monoclinic N$_6$W$_5$Zr [C2/m, monoclinic] by GGA-PBEsol → unit cell volume (24 atoms) 257.6 Å³
In2CO [R-3m] by HSE → volume of the unit cell (hexagonal axes) 351.5 Å³, number of formula units Z 6
monoclinic AuNi$_4$ [C2/m, monoclinic] by PET-OMat-S (machine-learned potential) → volume of the unit cell (10 atoms) 122.5 Å³, volume per atom 12.25 Å³
hexagonal MoTe$_8$W$_3$ [P$\bar{6}$m2, hexagonal] by rev-vdW-DF2 → cell volume V (12 atoms) 305.3 Å³
tetragonal Ca$_3$In$_2$O$_6$ [I4/mmm, tetragonal] by HSE → volume of the unit cell (Z = 2) 320.2 Å³, volume per atom 14.55 Å³
Hg3CdS2Te2 [Cm] by Stillinger-Weber (force field) → volume of the conventional unit cell (16 atoms) 464.1 Å³
orthorhombic AuTa$_3$ [Cmmm, orthorhombic] by EAM (force field) (remark: doubtful: it relaxed to a cell whose proportions differ from the given one's by over 8%) → unit cell volume (8 atoms) 145.9 Å³, volume per atom 18.24 Å³
tetragonal Au$_4$BrClK$_4$Rb$_2$ [I$\bar{4}$m2, tetragonal] by r²SCAN → cell volume 752.6 Å³, number of formula units Z 2
hexagonal B$_2$LuOs$_3$ [P6/mmm, hexagonal] by GGA-PBE → unit-cell volume 79.86 Å³, number of formula units Z 1
tetragonal Cl$_2$CsCu [I$\bar{4}$2d, tetragonal] by GGA-PBE → unit cell volume 470.9 Å³, number of formula units Z 4
tetragonal Co$_6$GaMo [P4/mmm, tetragonal] by GGA-PBEsol → unit cell volume 87.21 Å³, number of formula units Z 1
tetragonal Al$_2$LaMg [P4/mmm, tetragonal] by r²SCAN → unit cell volume (4 atoms) 94.81 Å³, volume per atom 23.70 Å³
monoclinic InRhRuSb$_4$ [P2$_1$/c, monoclinic] by r2SCAN+rVV10 → unit cell volume 598.9 Å³, number of atoms in the cell 28
monoclinic Mg$_2$Ni$_3$O$_6$ [C2, monoclinic] by r2SCAN+U → cell volume (66 atoms) 632.3 Å³
monoclinic CuIrO$_5$Sr [C2/c, monoclinic] by r2SCAN+U → cell volume 406.7 Å³, number of formula units Z 4
triclinic NiP$_4$Si$_4$ [P1, triclinic] by r²SCAN → cell volume V 152.1 Å³, number of atoms in the cell 9
rhombohedral Si$_3$Ta$_3$W [R3m, rhombohedral] by r²SCAN → unit cell volume (hexagonal axes, Z = 3) 356.1 Å³
CaLa3Pt2Si2 [P-1] by PET-MAD-S 1.6 (machine-learned potential) → cell volume 405.2 Å³, number of atoms in the cell 16
AlTeF [P-1] by PET-MAD-S 1.6+D3(BJ) (machine-learned potential) → unit cell volume (Z = 2) 135.7 Å³
tetragonal BrNa$_2$PRb$_2$ [P4mm, tetragonal] by DFT-LDA → cell volume 179.6 Å³, number of formula units Z 1
hexagonal SSeSn [P6$_3$mc, hexagonal] by PBE+D3(BJ) → conventional cell volume (6 atoms) 145.1 Å³, volume per atom 24.18 Å³
cubic InRh$_2$S$_4$ [Fd$\bar{3}$m, cubic] by r²SCAN → volume of the unit cell 1098 Å³, number of formula units Z 8
rhombohedral BaCl$_2$I$_2$Sr [R3m, rhombohedral] by r²SCAN → unit-cell volume (hexagonal axes) 696.8 Å³, number of formula units Z 3
anatase HfO$_2$ [I4$_1$/amd, tetragonal] by BLYP → volume of the conventional unit cell (12 atoms) 175.6 Å³